Simulation summary

compound & space group & case & functional & remark & result & measured \\
\hline
USb2O6 & C2/m & 2D sheet, 2-layer slab & PET-OMat-S+D3(BJ) (machine-learned potential) & - & cleavage energy 0.67 J m⁻² & - \\
monolayer GeS on Zn(10-10) & - & - & r2SCAN+rVV10 & - & vacuum-level shift ΔE_vac upon sheet adsorption -0.109 eV & - \\
Zn4IrNi5 & P4/mmm & - & r2SCAN meta-GGA & - & width of the hyperbolic region 0.00 eV; mean imaginary dielectric constant ε₂ due to interband transitions at wavelengths of 800 to 2500 nm 45 & - \\
B33 NiTi & Cmcm & - & r2SCAN meta-GGA & - & calculated density 6.55 g/cm3; energy above the convex hull of competing phases -33 meV per atom; cohesive energy 5.05 eV atom⁻¹; total DOS at the Fermi energy 0.38 per eV per atom & NiTi (phase not stated): density = 6.45 g/cm³ (55-Nitinol, near-equiatomic) \\
Hf2MgSc4 & R-3m & - & r2SCAN meta-GGA & - & size of the Hf NMR quadrupolar coupling C_Q 1355 MHz; position of the highest-frequency peak in the hafnium NQR spectrum 290 MHz & - \\
Zr2HfMgN & P4/mmm & - & r2SCAN meta-GGA & - & (ρλ)_max (worst transport axis) 16.1 ×10⁻¹⁶ Ω m² & - \\
Ca2YZn4Ge4 & Immm & - & r2SCAN meta-GGA & - & σ_abs/V for a small spherical nanoparticle in water at λ = 400–700 nm 10 μm²/μm³; σ_abs/V for a small spherical nanoparticle in water at λ = 700–1350 nm 7.2 μm²/μm³ & - \\
ZrCaGeO5 & P-1 & - & r2SCAN meta-GGA & - & volume per atom 13.3 A^3/atom & - \\
NiCu2SiO4 & P2/m & uniaxial strain ε = -1.6% along [001] & r2SCAN meta-GGA & - & calculated E_g 1.78 eV & - \\
SnCdNa2Br6 & R3 & - & HSE06 hybrid DFT & - & calculated E_g 3.06 eV & - \\
ScSbSe3 & R3m & T = 600 K & r2SCAN+rVV10 & - & phonon frequency below which 50% of the heat is carried for a grain size of 100 nm 47 cm-1; phonon frequency below which 90% of the heat is carried for a grain size of 100 nm 104 cm-1 & - \\
La4Sr3O9 & Cc & - & r2SCAN meta-GGA & - & ion-clamped dielectric constant (r²SCAN) 4.20 & - \\
Cr4MoV5 & P4/mmm & - & r2SCAN meta-GGA & - & second-order elastic constant C11 293 GPa; second-order elastic constant C12 60.8 GPa; second-order elastic constant C13 78.1 GPa; second-order elastic constant C33 286 GPa; second-order elastic constant C44 42.1 GPa; second-order elastic constant C66 51.5 GPa & - \\
RhLaTeO6 & P-31c & - & r2SCAN meta-GGA & - & √⟨u²⟩ per Cartesian component for La at 0 K 0.034 Å; √⟨u²⟩ per Cartesian component for Rh at 0 K 0.031 Å; √⟨u²⟩ per Cartesian component for Te at 0 K 0.029 Å; √⟨u²⟩ per Cartesian component for O at 0 K 0.056 Å & - \\
FeCuLiO4 & Imma & - & r2SCAN+U & - & hull distance 58 meV per atom; calculated density 4.37 g/cm3 & - \\
Cr3V3Ge2 & R32 & NSP calculation & r2SCAN meta-GGA & - & bulk modulus B 226 GPa & - \\
Y & Fmm2 & - & r2SCAN meta-GGA & - & electronic density of states at the Fermi level N(E_F) 1.10 per eV per atom & - \\
CoCa5O6 & C2/m & - & r2SCAN+U & - & modulus of rigidity 75.1 GPa; Young's modulus E 188 GPa; Poisson's ratio ν 0.25; calculated density 3.77 g/cm3; bulk modulus of elasticity 125 GPa; universal elastic anisotropy index 0.02 & - \\
NiHfSnS3 & Cmcm & - & r2SCAN + SOC & - & VB spin splitting 0.00 meV; k-linear spin-splitting coefficient of the valence band 0.00 eV Å; spin splitting of the conduction band 0.00 meV; conduction-band spin-splitting constant α 0.00 eV Å & - \\
Mo2AgRb3O8 & P-3m1 & - & r2SCAN + SOC & - & VB spin splitting 0.00 meV; k-linear spin-splitting coefficient of the valence band 0.00 eV Å; spin splitting of the conduction band 0.00 meV; conduction-band spin-splitting constant α 0.00 eV Å & - \\
HoAu & Cmcm & - & r2SCAN meta-GGA & - & number of electrons in occupied 5d states per Ho atom 2.2; band center ε_5d − E_F of occupied Ho states -2.56 eV; number of electrons in occupied 5d states per Au atom 9.5; band center ε_5d − E_F of occupied Au states -5.30 eV & - \\
ordered Zr0.25Ti0.75N & Cmmm & gap: HSE06 & PBEsol, with independent particles & - & film thickness required to reach an optical density of 3 at 193 nm 55 nm; film refractive index at 193 nm 2.38; thin-film extinction coefficient (k) at λ = 193 nm 1.89 & - \\
I4/mmm Na4OI2(001) with an Im-3m Mo(110) overlayer, fit 2 & - & - & r2SCAN+rVV10 & - & minimum interfacial distance 3.11 Å; dipole-induced potential shift at the interface 1.97 eV & - \\
bixbyite In2O3 & - & Ga-vacancy pair (Ga_In–V_In) & HSE06 hybrid DFT & Ga_In–v_In(+2) can rearrange into a lower defect; the host may rearrange around Ga_In–v_In(+2); the host may rearrange around Ga_In–v_In(+1) & transition level ε(+2/+1) measured from the VBM 0.55 eV; transition level ε(+2/+1) measured down from the CBM 2.05 eV & - \\